{"formula": "GaHf3", "sg": "Pm-3m, no. 221", "xc": "r2SCAN meta-GGA", "average net Bader charge per Hf atom [e]": 0.46, "average net Bader charge per Ga atom [e]": -1.38}
{"formula": "LaCoSb2", "sg": "I4/mmm", "xc": "r2SCAN meta-GGA", "lanthanum electric field gradient (Vzz) [×10²¹ V/m²]": -1.50, "ηQ(La)": 0.38, "magnitude of the La quadrupole coupling constant [MHz]": 7.48, "highest ν_NQR(La) [MHz]": 1.58, "cobalt electric field gradient (Vzz) [×10²¹ V/m²]": -2.26, "ηQ(Co)": 0.81}